Formula & Symmetry & System & Theory & Remark & Result & experiment \\
\hline
B$_{2}$Mg$_{2}$Rh$_{5}$V (310) & P4/mbm & top layer Mg, then V$_{2}$Rh$_{2}$B$_{2}$ & r2SCAN meta-GGA & - & electron work function 3.97 eV & - \\
SrSiS3 & Pm-3m & - & DFT (PBEsol) & - & DOS within ~0.4 eV of E$_{F}$ 0.403 states/eV per atom; polycrystalline shear modulus in the Voigt-Reuss-Hill approximation 43.67 GPa; modulus of elasticity (Hill average) 110.3 GPa; single-crystal elastic constant C11 137.9 GPa; single-crystal elastic constant C12 47.16 GPa; single-crystal elastic constant C44 42.57 GPa & - \\
CdH$_{6}$K$_{2}$Os & P-3m1 & - & r2SCAN meta-GGA & - & volume per atom 15.7 Å³ per atom & - \\
MgTe & F-43m & -1% biaxial strain in the (111) plane & PBEsol on HSE06 bands + spin-orbit coupling & - & mean mobility of electrons over crystal directions at 300 K 445.4 cm²/(V s); average electron mobility in the strained plane at 300 K 439.3 cm²/(V s); μ$_{e}$,⊥(300 K) along the strain-plane normal 457.5 cm²/(V s); Tr(μ$_{h}$)/3 at T = 300 K 44.45 cm²/(V s); average hole drift mobility in the plane of strain at 300 K 56.59 cm²/(V s); hole mobility perpendicular to the strained plane at 300 K 20.18 cm²/(V s) & - \\
C$_{9}$H$_{6}$Br$_{3}$N & P-1 & - & r2SCAN+rVV10 & - & electron effective mass at 5° from [10−1] 3.1 m_e; effective mass of electrons (3° from the normal to the a–c plane) 7.7 m_e; conduction-band effective mass at 18° from the a axis 13 m_e & - \\
Ta6Pd7 & R-3m & - & DFT-LDA & - & DOS within ~0.4 eV of E$_{F}$ 0.958 states/eV per atom & - \\
Li2PrDyO2Se2 & P4mm & - & r2SCAN meta-GGA & - & heat of formation -2.62 eV atom⁻¹ & - \\
alpha-Fe$_{2}$O$_{3}$ & - & - & r2SCANh & - & calculated minimum direct energy gap 2.88 eV; volumetric mass density 5.32 g/cc & smallest direct gap 2.58 eV (corundum, photoelectrochemical spectral response), density 5.2 g/cm³ (haematite) \\
NiPd3Te6 & Cm & on the lattice of Pd3PtTe6 & DFT (PBEsol) & - & average nearest-neighbor distance ⟨d$_{NN}$⟩ 2.644 Å; mean distance d$_{avg}$ of the 6 nearest atoms from the Ni site 2.563 Å & - \\
Cd$_{2}$S$_{5}$Se$_{3}$Zn$_{6}$ & P3m1 & - & r2SCAN meta-GGA & - & volume per atom 22.1 Å³ per atom & - \\
K$_{2}$S$_{6}$UZr$_{2}$ & C2/m & - & r2SCAN+rVV10 & - & magnitude of m$_{s}$(U) with SOC 2.08 μ_B & - \\
Ba12Sb5P2 & C2/m & - & r2SCAN+rVV10 & - & magnetization 0.035 T; spin polarization at E$_{F}$ 31 % & - \\
Al$_{2}$AuFe & P4/mmm & - & r2SCAN meta-GGA & - & volume-specific absorption cross-section σ$_{abs}$/V of a small sphere in H₂O (400–700 nm) 13 μm²/μm³; volume-specific absorption cross-section σ$_{abs}$/V of a small sphere in H₂O (700–1350 nm) 3.7 μm²/μm³ & - \\
O$_{2}$Te & C2/c & - & r2SCAN+rVV10 and r2SCAN & - & electron–LO-phonon coupling constant α$_{e}$ 1.30; electron polaron binding energy 90 meV; polaron-renormalized electron effective mass 0.68 m_e; α$_{h}$ 1.87; hole polaron binding energy 131 meV; polaron-renormalised hole mass 1.6 m_e & - \\
CuAu-I AlAs$_{2}$In & - & - & HSEsol & without LO-TO splitting & top zone-centre optical mode 359 cm⁻¹ & - \\
F$_{5}$Mo & C2/m & - & r2SCAN+U+rVV10 & - & shear modulus μ 14 GPa; Young's modulus (Y) 33 GPa & - \\